Calculated properties

With HSE06 + spin-orbit coupling, we obtain for CdSe [Fm-3m] an electron density-of-states effective mass of 0.41 m_e, an effective density of states for electrons at T = 300 K of 6.5e+18 per cm³, a valence-band hole effective mass of 0.45 m_e, a DOS effective mass m*$_{DOS}$ (holes) of 2.0 m_e and a hole effective density of states (Nv) at 300 K of 7e+19 per cm³. Measurements on CdSe (wurtzite, P63mc) find a hole mass of 0.63 m_e (density-of-states, valence band v1).